Calculated properties

formula	space group	case	method	remark	result
PtS2	R-3m	Br on S's site	r²SCAN+rVV10 with HSE06 band edges	-	transition level above valence band (+1/0) 1.33 eV; transition level below conduction band (+1/0) 0.74 eV; transition level above valence band (0/-1) 1.85 eV; transition level below conduction band (0/-1) 0.22 eV
Na5Pr4Si4O16F	I-4	F monovacancy (V_{F})	HSE06	4f levels left out	transition level above valence band (+1/0) 4.93 eV; transition level below conduction band (+1/0) 1.31 eV; transition level above valence band (0/-1) 5.67 eV; transition level below conduction band (0/-1) 0.57 eV
Lu2ZrO5	Cmcm	Lu self-interstitial (Lu_{i})	HSE06	-	transition level above valence band (+3/+1) 4.63 eV; transition level below conduction band (+3/+1) 1.17 eV; transition level above valence band (+1/0) 5.34 eV; transition level below conduction band (+1/0) 0.46 eV
θ-Al2O3	-	Hf–N complex (Hf_{Al}–N_{O})	PBE0	the host may rearrange around Hf_Al–N_O(+3)	transition level above valence band (+3/+2) 0.46 eV
CaF2	Fm-3m	La–Na complex (La_{Ca}–Na_{Ca})	r2SCAN	the host may rearrange around La_Ca–Na_Ca(-2)	transition level above valence band (-1/-2) 8.05 eV
2H-MoS2	P6_3/mmc	Na-on-Mo substitution (Na_{Mo})	DD-RSH-CAM	-	transition level above valence band (0/-1) 0.16 eV; transition level below conduction band (0/-1) 1.31 eV; transition level above valence band (-1/-2) 0.96 eV; transition level below conduction band (-1/-2) 0.51 eV
Ca2Ti3O8	C2/m	N on O's site, site 4i at 0.1 0 0.41	HSE06	further charges may be stable	transition level above valence band (+3/-1) 1.81 eV; transition level below conduction band (+3/-1) 2.61 eV
CsSbH2Cl8	P-1	H self-interstitial (H_{i})	HSE06	-	transition level above valence band (+1/0) 2.27 eV; transition level below conduction band (+1/0) 1.12 eV; transition level above valence band (0/-1) 2.77 eV; transition level below conduction band (0/-1) 0.63 eV
Cd(CH4N2S)2(SCN)2·2H2O	P-1	F on O's site	r²SCAN+rVV10 with HSE06 band edges	-	transition level above valence band (+1/-1) 2.34 eV; transition level below conduction band (+1/-1) 2.39 eV
Hg2Cd3SeS4	I-4m2	Se monovacancy (V_{Se})	r²SCAN+rVV10 with HSE06 band edges	further charges may be stable	transition level above valence band (+2/0) 0.56 eV; transition level below conduction band (+2/0) 0.48 eV
2H-WSe2	P63/mmc	B on Se's site	r²SCAN+rVV10 with HSE06 band edges	-	transition level above valence band (0/-1) 0.26 eV; transition level below conduction band (0/-1) 1.25 eV
ZnInGeAs3	Cm	As monovacancy (V_{As}), position 2a, x/a = 0.51, y/b = 0, z/c = 0.23	r²SCAN+rVV10 with HSE06 band edges	further charges may be stable	transition level above valence band (+1/0) 0.23 eV; transition level below conduction band (+1/0) 0.07 eV
Nb2O5	P1	O monovacancy (V_{O}), position 1a, x/a = 0.86, y/b = 0.31, z/c = 0.41	r²SCAN with HSE06 band edges	further charges may be stable	transition level above valence band (+2/+1) 2.24 eV
Zn2Ge2AsP3	C2	O-on-As substitution (O_{As})	r²SCAN with HSE06 band edges	further charges may be stable	transition level above valence band (+1/-1) 0.77 eV; transition level below conduction band (+1/-1) 1.03 eV
CuGa2AsS2	I-4m2	As on S's site	DD-RSH-CAM	further charges may be stable	transition level above valence band (0/-1) 1.11 eV; transition level below conduction band (0/-1) 0.38 eV
cubic Y2O3	Ia-3	F on O's site	HSE06	further charges may be stable	transition level above valence band (+1/0) 5.06 eV; transition level below conduction band (+1/0) 0.59 eV; transition level above valence band (0/-1) 5.64 eV; transition level below conduction band (0/-1) 0.01 eV